Calculated properties

crystal & space group & system & expt. & theory & remark & result \\
\hline
Ti2Nb3Si3 & P63/mcm & - & - & r²SCAN & the magnetic order is undecided & maximum local moment m_max 0.15 μ_B; Js 0.08 T; modulus of the electron spin polarization P(EF) 1 %; energy advantage of parallel spin alignment over the best alternative arrangement 2.4 meV per magnetic atom \\
KAlH4 & I41/a & - & KAlH4 (Pnma): density 1.24 g/cm³ & GGA-PBE & - & D_calc 1.24 g/cc; energy relative to the most stable decomposition products -74 meV per atom; E_coh 2.43 eV per atom \\
LiBaF3 & Pm-3m & at 6 GPa & - & GGA-PBEsol & - & lowest optical-branch frequency at the BZ center (negative for an imaginary mode) 163.0 1/cm; mean κ_lat (T = 300 K) 4.685 W/(m·K); average lattice thermal conductivity of the isotopically pure crystal at room temperature 4.702 W/(m·K) \\
PbTa2Te4 & R-3m & - & - & r²SCAN+rVV10, from the optical spectrum & - & Drude plasma frequency 3.26 eV \\